With DFT (r2SCAN), we obtain for the Ni-Mg compound Ni₈Mg [I4/mmm] a unit-cell volume (Z = 2) of 199.0 Å³ and a volume per atom of 11.06 Å³.
With DFT-PBEsol, we obtain for Cu2In [Cmcm] a conventional cell volume (Z = 4) of 176.7 Å³.
With DFT-PBEsol, we obtain for ordered AlP₀.₅As₀.₅ [I-42d] a unit cell volume (16 atoms) of 345.8 Å³.
Calculations on sodium silver arsenide (Na₂AgAs) [Cmcm] with r²SCAN+rVV10 yield a cell volume V (Z = 4) of 356.2 Å³ and a volume per atom of 22.26 Å³.
With DFT-PBEsol, we obtain for Ba2ZnAs2 [Ibam] a conventional cell volume of 592.1 Å³ and a number of atoms in the cell of 20.
With DFT (r2SCAN), we obtain for the Pt-Cu-Al compound Pt₂Cu₄Al [R3m] a unit cell volume (hexagonal axes) of 278.0 Å³ and a number of atoms in the cell of 21.
Calculations on strontium calcium zirconium oxide (SrCaZr₂O₆) [P4/mmm] with DFT-PBEsol yield a cell volume of 139.6 Å³ and a number of atoms in the cell of 10.
Calculations on gold tin antimonide (Au₃SnSb₂) [Fmmm] with DFT (r2SCAN) yield a unit cell volume of 557.4 Å³, a number of atoms in the cell of 24 and a volume per atom of 23.22 Å³.
With r²SCAN+rVV10, we obtain for Rb2K4Mg3Si3Te6Se6 [P-421m] a conventional cell volume (Z = 2) of 1432 Å³ and a volume per atom of 29.83 Å³.
With DFT (r2SCAN), we obtain for Cs2O8IBr [I-4m2] a unit cell volume of 507.3 Å³ and a number of formula units Z of 2.
Calculations on LuScBr₄Cl₂ [C2/m] with r²SCAN+rVV10 yield a cell volume V of 474.6 Å³, a number of formula units Z of 2 and a volume per atom of 29.66 Å³.
Calculations on the Ta-W-Al compound Ta₂WAl [P4/mmm] with PET-MAD-S 1.6 (machine-learned potential) yield a cell volume (Z = 1) of 66.64 Å³.
Calculations on Cr3F7 [Cmcm] with r²SCAN+U yield a unit-cell volume of 530.8 Å³, a number of atoms in the cell of 40 and a volume per atom of 13.27 Å³.
Calculations on HfScAu8Zn2 [P-1] with DFT (LDA) yield a unit cell volume of 198.0 Å³, a number of formula units Z of 1 and a volume per atom of 16.50 Å³.
With r²SCAN+U, we obtain for copper cobalt scandium oxide (Cu₂CoScO₅) [C2/c] a unit cell volume (Z = 8) of 778.3 Å³ and a volume per atom of 10.81 Å³.
Calculations on sodium molybdate [Fd-3m] with DFT (r2SCAN) yield a conventional cell volume (56 atoms) of 740.9 Å³.